Task: estimate the r2SCAN result for perovskite barium hafnium sulfide (at 300 K).
Answer: lattice thermal conductivity (κl) along [100] 1.9 W/m·K, b-axis lattice thermal conductivity 1.9 W/m·K and c-axis phonon thermal conductivity kph 1.7 W/m·K

Task: estimate the r2SCAN result for Nb2MoReSe8 (space group P3m1).
Answer: electronic density of states near the Fermi level (within about 0.4 eV) 0.508 states/eV per atom